Calculated properties

At the r2SCAN+rVV10, harmonic, at constant volume level, Mg2Sm3N5S2 (space group P4/nmm, #129) shows a harmonic vibrational heat capacity at 298 K calculated with r2SCAN of 258 J/(mol K).